Computed values

* BaIn2ZrCl8 (P2/m): r²SCAN+rVV10 electron mass (along b) 2.6 m_e, electron mass (at 15° from c) 2.8 m_e, electron mass (at 15° from the normal to the bc plane) 9.5 m_e
* monoclinic KCdSbTe3 (#11): r²SCAN+rVV10 calculated least direct gap 1.51 eV, calculated band gap with spin-orbit coupling 1.10 eV
* Heusler TiCo2Al, Y incorporated on the Ti sublattice, 1 in 8: PET-OMat-S (machine-learned potential) substitution energy 1.73 eV
* BaTa7O9 (P4/mmm): r²SCAN density 11.80 g/cm³, mean distance to the nearest neighbour 2.144 Å, lattice constant a 4.191 Å, lattice constant c 12.40 Å, mean distance from the Ta site to its first shell of neighbours 2.102 Å
* Fm-3m ScSe(100) on Fdd2 Y3Ge5(011), fit 3: r²SCAN+rVV10 work of separation 1.06 J/m², shortest distance across 2.65 Å, contact potential -0.916 eV
* hexagonal Hf3Ti2Si3B(10-10) surface (#193): r²SCAN work function 4.74 eV
* orthorhombic BaLa2VN4 (#63): r²SCAN field gradient Vzz (Ba) 14.2 ×10²¹ V/m², field gradient's asymmetry (Ba) 0.70, quadrupole coupling size (Ba) 80.9 MHz, highest NQR line (Ba) 43.6 MHz, field gradient Vzz (La) -3.51 ×10²¹ V/m², field gradient's asymmetry (La) 0.82
* orthorhombic AgScSnS4 (#74): HSE06+SOC undoped Seebeck coefficient (a, 600 K) -603 μV/K, undoped Seebeck coefficient (a, 900 K) -368 μV/K, undoped Seebeck coefficient (b, 600 K) -201 μV/K, undoped Seebeck coefficient (b, 900 K) -192 μV/K, undoped Seebeck coefficient (c, 600 K) -438 μV/K, undoped Seebeck coefficient (c, 900 K) -271 μV/K